rhombohedral LiCuPb2Cl6 (space group R3) was studied in SevenNet-l3i5 (machine-learned potential), where its unit cell volume (hexagonal axes) equals 836.8 Å³ and its number of formula units Z equals 3.

Pd3Pb4 (space group P-3m1) was studied in r2SCAN+rVV10, where its unit cell volume (Z = 1) equals 163.2 Å³ and its volume per atom equals 23.32 Å³.

hexagonal AuAlS2 (space group P63/mmc) was studied in GGA-PBE, where its unit cell volume equals 158.7 Å³ and its number of formula units Z equals 2.

Within GGA-PBEsol, Sc2Zr2BiSb (space group I4mm) is found to have a unit cell volume (Z = 2) of 273.1 Å³.

Within GGA-PBEsol, cubic PbTiO3 (space group Pm-3m) is found to have a unit cell volume of 60.30 Å³, a number of atoms in the cell of 5 and a volume per atom of 12.06 Å³.

Within r²SCAN, Co3Ge (space group Pm-3m) is found to have a unit cell volume of 46.44 Å³ and a number of formula units Z of 1.

Within BLYP, RbBiGeS4 (space group P21/c) (remark: it relaxed far from the starting structure) is found to have a unit cell volume of 967.7 Å³ and a number of atoms in the cell of 28.

Within SevenNet-l3i5 (machine-learned potential), cubic CoV (space group Pm-3m) is found to have a unit cell volume (Z = 1) of 24.04 Å³.

Within MACE-MPA-0 (machine-learned potential), orthorhombic KNa2H3 (space group Immm) is found to have a unit cell volume of 204.5 Å³, a number of atoms in the cell of 12 and a volume per atom of 17.04 Å³.

Within LDA, tetragonal YZrN2 (space group P4/mmm) is found to have a unit cell volume of 50.10 Å³ and a number of atoms in the cell of 4.

Within GGA-PBEsol, SrNiGeZn2 (space group Cmcm) is found to have a unit cell volume (Z = 4) of 366.0 Å³.

monoclinic ordered In0.1Ga0.5Al0.4Sb (space group Pm) was studied in PET-OMAD-S (machine-learned potential), where its unit cell volume (20 atoms) equals 587.2 Å³.

cubic Cs6CaSn8 (space group Pa-3) was studied in HSEsol, where its unit cell volume equals 3108 Å³ and its number of formula units Z equals 4.

Within MACE-MPA-0 (machine-learned potential), trigonal YAlNAs (space group P3m1) is found to have a unit cell volume of 82.76 Å³ and a number of formula units Z of 1.

Within revPBE, B2 MgAg is found to have a unit cell volume (2 atoms) of 38.29 Å³ and a volume per atom of 19.15 Å³.

VAl12 (space group Im-3) was studied in r²SCAN, where its unit cell volume equals 426.9 Å³ and its number of formula units Z equals 2.

Within r2SCAN+rVV10, orthorhombic Zr3GaO (space group Pnma) is found to have a unit cell volume (20 atoms) of 338.2 Å³.

monoclinic HfSeTe (space group P2/m) was studied in vdW-DF-cx, where its unit cell volume (6 atoms) equals 162.2 Å³.

Within HSE, hexagonal UNi6Ge6 (space group P6/mmm) (remark: doubtful) is found to have a unit cell volume (13 atoms) of 179.9 Å³.

rhombohedral Sr4PbO6 (space group R-3c) was studied in optPBE-vdW, where its unit cell volume (hexagonal axes) equals 1095 Å³ and its number of formula units Z equals 6.

tetragonal Hf2GeAs3 (space group P-4m2) was studied in r2SCAN+rVV10, where its unit cell volume equals 110.4 Å³ and its number of atoms in the cell equals 6.

monoclinic Pb2MgSnSe4 (space group P2/m) was studied in PET-OMAD-S (machine-learned potential), where its unit cell volume equals 207.1 Å³ and its number of atoms in the cell equals 8.

rhombohedral ScRuFe2O6 (space group R3) was studied in GGA-PBEsol, where its unit cell volume (hexagonal axes) equals 312.1 Å³ and its number of formula units Z equals 3.

Within r2SCAN+rVV10, monoclinic BiPd2ZrS6 (space group Pm) is found to have a unit cell volume (40 atoms) of 865.2 Å³.

Within GGA-PBEsol, monoclinic yttrium niobate (space group P21) is found to have a unit cell volume of 141.2 Å³ and a number of atoms in the cell of 12.

orthorhombic Ag3Al (space group Cmmm) was studied in r2SCAN+SOC, where its unit cell volume (8 atoms) equals 133.7 Å³.

P-gold(I) bromide was studied in PET-MAD-S 1.6+D3(BJ) (machine-learned potential), where its unit cell volume equals 218.7 Å³, its number of formula units Z equals 4 and its volume per atom equals 27.33 Å³.

Within GGA-PBEsol, monoclinic KNb3O6F3 (space group C2) is found to have a unit cell volume of 376.2 Å³, a number of formula units Z of 2 and a volume per atom of 14.47 Å³.

monoclinic ordered Sr2CuW0.2Mo0.8O6 (space group C2/m) was studied in r2SCAN+U, where its unit cell volume equals 1237 Å³ and its number of atoms in the cell equals 100.

Within r²SCAN, trigonal B3Al3As2Sb4 (space group P3m1) is found to have a unit cell volume of 264.7 Å³ and a number of atoms in the cell of 12.

Within GGA-PBE, monoclinic ScTaGa2Si2 (space group C2) is found to have a unit cell volume (12 atoms) of 199.9 Å³.

TiS (space group P-6m2) was studied in PET-OMAD-S (machine-learned potential), where its unit cell volume equals 28.61 Å³, its number of formula units Z equals 1 and its volume per atom equals 14.31 Å³.